Calculations on MgCrTi(PO4)3 (space group R3c) with r²SCAN+U yield a unit cell volume (hexagonal axes) of 1285 Å³, a number of formula units Z of 6 and a volume per atom of 11.90 Å³.
Calculations on defect chalcopyrite HgAl2Se4 with PET-OMAD-S (machine-learned potential) yield a unit cell volume of 354.1 Å³, a number of formula units Z of 2 and a volume per atom of 25.29 Å³.
With PET-OMat-S (machine-learned potential), we obtain for Li2MgSiS2Te2 (space group C2) a unit cell volume of 399.0 Å³ and a number of atoms in the cell of 16.
Calculations on In3Ga (space group Fmmm) with PBEsol yield a volume of the conventional unit cell (16 atoms) of 378.6 Å³.
Calculations on Sc4RhTe (space group Pnma) with r²SCAN+rVV10 yield a cell volume (Z = 4) of 512.2 Å³.
With PBEsol, we obtain for MnCoSb4 (space group P2/m) a conventional cell volume of 121.2 Å³, a number of atoms in the cell of 6 and a volume per atom of 20.21 Å³.
With PBE, we obtain for NbRu2Ir (space group P4/mmm) a volume of the unit cell of 59.61 Å³, a number of formula units Z of 1 and a volume per atom of 14.90 Å³.
With SevenNet-l3i5+D3(BJ) (machine-learned potential), we obtain for LaPb2TaO6 (space group R-3) a cell volume (hexagonal axes) of 465.9 Å³ and a number of formula units Z of 3.
With HSE06, we obtain for CsTaB2O6 (space group Pmn21) a unit-cell volume of 293.4 Å³ and a number of formula units Z of 2.
With PBE, we obtain for zinc-blende magnesium oxide a unit-cell volume (8 atoms) of 98.23 Å³.
Calculations on lithium (space group I4/mmm) with r2SCAN yield a volume of the unit cell of 41.90 Å³ and a number of atoms in the cell of 2.
With vdW-DF-cx, we obtain for TmTe5 (space group Cmcm) a unit cell volume of 812.9 Å³ and a number of formula units Z of 4.